When BiInS in C2/m is calculated with r²SCAN+rVV10, the magnetic moment per formula unit is 0.00 μB.
We ran r²SCAN+rVV10 on dmitryivanovite (CaAl2O4) and found that its magnetic moment per formula unit is 0.00 μB.
We ran DFT-r2SCAN on K4FeTe3 in C2/c (remark: the magnetic order is undecided) and found that its magnetic moment per formula unit is 0.8 μB.
When L12 FePt3 in Pm-3m is calculated with RPBE (remark: in its own antiferromagnetic order), the magnetic moment per formula unit is 0.00 μB.